Compound	Space group	Theory	Remark	Total spin moment [μB/formula unit]
NaBH4	Cmc21	DFT (PBE)	-	0.00
Co2CrFe3O8	#166	DFT (PBE)	not the ground state	12.00
tetragonal AGS	-	r2SCAN+rVV10	-	0.00
B2OS2	C2/c	r2SCAN+rVV10	-	0.00
B2 ruthenium monosilicide	-	r2SCAN+rVV10	-	0.00
HfZrVTe6	#146	r2SCAN+D3(BJ)-ATM	another spin order may be lower	1.69
Na2CoO3	#36	r2SCAN+U+rVV10	-	0.00
CuMn3O4	R3m	r2SCAN meta-GGA	-	0.00
Sc4Mg3Cu	#123	vdW-DF-cx	-	0.00
YHf2ZrN4	#166	r2SCAN meta-GGA	-	0.00
potassium trithiostannate	#2	DFT (PBEsol)	-	0.00
Rb6V11O28	#1	r2SCAN+U	the magnetic order is undecided	5.00
CsCu3Te2	#164	r2SCAN+rVV10	-	0.00
MoCrSe6	#225	DFT (PBE)	another spin order may be lower	1.61
indium sulfide bromide	#156	r2SCAN+rVV10	-	0.00
rocksalt europium(II) selenide	-	HSE06 hybrid DFT	-	7.0
NaLuHf2O6	#26	r2SCAN+rVV10	-	0.00
Be3GeP2S2	#115	r2SCAN meta-GGA	-	0.00
Zr4As3	#220	r2SCAN+rVV10	-	0.00
Cs3SbO4	#11	r2SCAN meta-GGA	-	0.00
Sr2PbRuO6	P4/mmm	HSE06 hybrid DFT	another spin order may be lower	2.50
FeNi6	#148	DFT-LDA	-	6.53
In2SbTe2	I4/mmm	r2SCAN meta-GGA	-	0.00
Y8Ag2Ga	#12	r2SCAN meta-GGA	-	0.92
Mn2PtGa2	R-3m	r2SCAN+rVV10	-	0.00
Li2Ni2TeO6	#12	r2SCAN meta-GGA	not the ground state	4.00
NaLiMg2Zn2Al2Te8	#81	r2SCAN meta-GGA	-	0.00
Zr3Co	#63	r2SCAN meta-GGA	-	0.00
manganese aluminum boride MAB phase	-	DFT (PBE)	-	0.00
Sr2RuAlSe6	Fm-3m	DFT-LDA	another spin order may be lower	0.55
CaCrIrGe2	#119	HSE06 hybrid DFT	another spin order may be lower	3.03
TlCr5Se8	#12	optB86b-vdW	-	3.00